Simulation summary

When GaNbO4 (space group F-43m, #216) (ε_[110] = +1.5%, uniaxial) is calculated with r²SCAN, the energy relative to the unstrained cell is 0.942 meV/atom and the uniaxial stress, positive in tension is 0.816 GPa.
We ran GGA-PBEsol on AuCuO (space group P2_1/m, #11) (-0.5% isotropic strain within the (100) plane) and found that its energy relative to the unstrained cell is 0.101 meV/atom and its mean in-plane stress, positive in tension is -0.172 GPa.
When Cd5ZnSSe5 (space group P3m1, #156) ((0001) biaxial strain, ε∥ = -3%, ε⊥ = 0) is calculated with r²SCAN (remark: doubtful: two programs disagree under PBEsol), the energy relative to the unstrained cell is 20.26 meV/atom.
We ran SevenNet-l3i5 (machine-learned potential) on Ru3Pt (space group Imm2, #44) (strained +4.5% in shear between [100] and [010]) and found that its energy relative to the unstrained cell is 6.221 meV/atom and its shear stress is 3.057 GPa.
When V4Pd5Pt3 (space group C2, #5) (+4.5% isotropic strain within the (001) plane) is calculated with PET-OMat-S (machine-learned potential), the energy relative to the unstrained cell is 40.46 meV/atom and the mean in-plane stress, positive in tension is 8.801 GPa.
When SiP (space group P-3m1, #164) (-2% isotropic strain within the (0001) plane) is calculated with optB88-vdW, the energy relative to the unstrained cell is 10.02 meV/atom and the mean in-plane stress, positive in tension is -3.866 GPa.
We ran PET-MAD-S 1.6 (machine-learned potential) on Zr6Ge2N (space group P-31m, #162) (+1% isotropic strain within the (11-20) plane) and found that its energy relative to the unstrained cell is 2.063 meV/atom and its mean in-plane stress, positive in tension is 1.613 GPa.
When WPdPt (space group Cmcm, #63) (+2.4% isotropic strain within the (100) plane) is calculated with PET-MAD-S 1.6 (machine-learned potential), the energy relative to the unstrained cell is 26.58 meV/atom and the mean in-plane stress, positive in tension is 11.29 GPa.
We ran r²SCAN on NbAs2 (space group C2/m, #12) (-2% isotropic strain within the (100) plane) and found that its energy relative to the unstrained cell is 13.07 meV/atom and its mean in-plane stress, positive in tension is -5.807 GPa.
When Fe3Se4 (space group C2/m) (-3% uniaxial strain along [100], other dimensions held) is calculated with GGA-PBEsol (remark: doubtful), the energy relative to the unstrained cell is 6.075 meV/atom.
When LiO (space group P42/mnm) (-2% biaxial strain in the (001) plane) is calculated with GGA-PBEsol, the energy relative to the unstrained cell is 1.902 meV/atom and the mean in-plane stress, positive in tension is -1.114 GPa.
We ran r²SCAN on TiNiGe (space group Pnma, #62) (-0.75% isotropic strain within the (001) plane) and found that its energy relative to the unstrained cell is 1.453 meV/atom and its mean in-plane stress, positive in tension is -2.289 GPa.